Computed values

LaPdPtZn (space group R3m) by r2SCAN meta-GGA → unscreened plasma energy of the conduction electrons 4.38 eV, minimum unscreened plasma energy over polarizations 3.29 eV, lowest plasmon energy 8.89 eV, plasmonic quality factor −ε_1/ε_2 at 633 nm 0.43, solar absorptance of an opaque sample 41 %, light transmittance τ_v of a 10 nm layer 36 %
Li₂PbI₄ (space group Imma, orthorhombic) by DFT (PBEsol) → polycrystalline transverse sound velocity 1.381 km s⁻¹, Debye temperature Θ_D from the average sound velocity 141.2 K